Simulation summary

With LDA, we obtain for SnGe3 (P-4m2) a volume of the unit cell of 102.3 Å³ and a number of formula units Z of 1. With r2SCAN, we obtain for Gd2Pd4PtHg (Pmmm) a volume of the unit cell of 146.0 Å³ and a number of atoms in the cell of 8. With r2SCAN, we obtain for B4SbAs3 (P-43m) a volume of the unit cell of 118.3 Å³ and a number of formula units Z of 1. Calculations on PdTeSe (P3m1) with PBE yield a volume of the unit cell of 68.01 Å³ and a number of atoms in the cell of 3. Calculations on zirconium diarsenide (Pnma) with PBE yield a volume of the unit cell (12 atoms) of 232.6 Å³. Calculations on InCr2VS6 (R-3) with r2SCAN+rVV10 yield a volume of the unit cell (hexagonal axes) of 564.0 Å³ and a number of atoms in the cell of 30. Calculations on Li2AgPtCl8 (P-1) with r2SCAN yield a volume of the unit cell of 283.6 Å³ and a number of atoms in the cell of 12. Calculations on LaGaSe2 (R-3m) with PBEsol yield a volume of the unit cell (hexagonal axes, Z = 3) of 337.8 Å³. Calculations on Ag12Ti5SnS18 (P2_1) with r2SCAN+rVV10 yield a volume of the unit cell of 1364 Å³ and a number of atoms in the cell of 72. Calculations on ZnInCl3 (P1) with r2SCAN+rVV10 yield a volume of the unit cell of 263.8 Å³ and a number of atoms in the cell of 10. Calculations on YCu3Ge (P4mm) with r2SCAN yield a volume of the unit cell of 81.32 Å³, a number of formula units Z of 1 and a volume per atom of 16.26 Å³. Calculations on ZrSiSb (P4/nmm) with r2SCAN yield a volume of the unit cell (6 atoms) of 122.3 Å³. Calculations on Al6P2As3Sb (Cm) with GFN1-xTB (tight binding) yield a volume of the unit cell of 527.3 Å³ and a number of atoms in the cell of 24. With HSE06, we obtain for TiTaWGa (F-43m) a volume of the unit cell of 258.5 Å³ and a number of formula units Z of 4. Calculations on magnesium tetraboride (Pnma) with r2SCAN yield a volume of the unit cell (20 atoms) of 177.4 Å³. With MACE-MPA-0 (machine-learned potential), we obtain for HfVO4 (P-4m2) a volume of the unit cell of 62.99 Å³, a number of atoms in the cell of 6 and a volume per atom of 10.50 Å³. Calculations on cesium niobate (P-42_1c) with r2SCAN yield a volume of the unit cell (40 atoms) of 878.4 Å³. With r2SCAN+rVV10, we obtain for Sc2CSb (P63/mmc) a volume of the unit cell (8 atoms) of 142.8 Å³. Calculations on Sr2CaTi3O9 (Pm) with rigid-ion Morse (force field) yield a volume of the unit cell of 710.3 Å³ and a number of formula units Z of 4. Calculations on RbCoO2 (Pca2_1) with r2SCAN+U yield a volume of the unit cell (Z = 4) of 268.2 Å³ and a volume per atom of 16.76 Å³. With PBEsol, we obtain for spinel CdRh2O4 a volume of the unit cell (Z = 8) of 675.4 Å³ and a volume per atom of 12.06 Å³. With PBEsol, we obtain for TiSi2O6 (C2) a volume of the unit cell (18 atoms) of 265.4 Å³ and a volume per atom of 14.75 Å³. With r2SCAN+D4, we obtain for HS2O3Cl3 (P1) a volume of the unit cell (9 atoms) of 176.8 Å³. With PET-MAD-S 1.6 (machine-learned potential), we obtain for InGaNAs (P3m1) a volume of the unit cell (4 atoms) of 75.81 Å³. With r2SCAN+rVV10, we obtain for C13H13ClFNO6 (P2_1) a volume of the unit cell of 686.7 Å³ and a number of formula units Z of 2. With CHGNet 0.3.0 (machine-learned potential), we obtain for CsPbBr3 (I4/mcm) a volume of the unit cell (Z = 4) of 843.6 Å³. With PBEsol, we obtain for Ag4CuCl5 (R3m) a volume of the unit cell (hexagonal axes) of 704.5 Å³ and a number of atoms in the cell of 30. With r2SCAN+rVV10, we obtain for Ag4TeSe5 (P-1) a volume of the unit cell of 470.0 Å³ and a number of formula units Z of 2. Calculations on Sr3CePu2N6 (C2/m) with r2SCAN yield a volume of the unit cell (Z = 2) of 401.8 Å³ and a volume per atom of 16.74 Å³. Calculations on rock-salt gallium nitride with PBEsol yield a volume of the unit cell of 75.30 Å³ and a number of formula units Z of 4. Calculations on NaScAg2P2 (P-62m) with PET-MAD-S 1.6 (machine-learned potential) yield a volume of the unit cell of 329.4 Å³, a number of atoms in the cell of 18 and a volume per atom of 18.30 Å³. Calculations on CoCu3 (Cmmm) with EAM (force field) yield a volume of the unit cell (8 atoms) of 93.15 Å³.